Laboratory data

When FeS2 (pyrite, Pa-3, 12 atoms per cell, 300 K) is measured, the conventional cell volume is 158.9 Å³, or 13.24 Å³ per atom.
When Au (fcc, Fm-3m, 4 atoms per cell) is measured, the conventional cell volume is 68.42 Å³, or 17.10 Å³ per atom.